r²SCAN gives Ti2Ge3Si [Pmma] a directionally averaged linear thermal expansion coefficient α_L at 1000 K of 11.9 10⁻⁶/K and a directionally averaged linear thermal expansion coefficient α_L at 1300 K of 12.0 10⁻⁶/K.